Compound; Space group; Method; Result
NaAu; P63/mmc, no. 194; r²SCAN; volume of the conventional unit cell (12 atoms) 254.9 Å³
BaZnIn3; I-4m2; HSE; "cell volume 282.0 Å³; number of atoms in the cell 10"
V3Te; Pm-3n, no. 223; DFT-LDA; "unit cell volume 111.0 Å³; number of formula units Z 2"
ordered In0.5Ga0.5S0.5Se0.5; Pm, no. 6; PBE+D3(BJ); cell volume (16 atoms) 405.0 Å³
PdPt3Si4; P-1, no. 2; HSE; "conventional cell volume 237.3 Å³; number of atoms in the cell 16; volume per atom 14.83 Å³"
fergusonite LuNbO4; C2/c, no. 15; r²SCAN; "conventional cell volume 284.6 Å³; number of atoms in the cell 24"
Ti2TaHfSi4; Pmmm; AM05; "unit cell volume 120.8 Å³; number of atoms in the cell 8; volume per atom 15.11 Å³"
ScBN2; R3m, no. 160; GGA-PBE; unit cell volume (hexagonal axes, 12 atoms) 121.5 Å³
ordered TiSi0.75Ge0.25; P2/m, no. 10; DFT-LDA; volume of the unit cell (8 atoms) 113.8 Å³
Cs2MgAu4; Pnma, no. 62; r²SCAN; "unit cell volume 911.7 Å³; number of atoms in the cell 28; volume per atom 32.56 Å³"
GdFeO3; Pnma, no. 62; DFT-LDA; "conventional cell volume 200.2 Å³; number of atoms in the cell 20"
NbW2; Fd-3m, no. 227; r2SCAN-L; "unit cell volume (24 atoms) 422.4 Å³; volume per atom 17.60 Å³"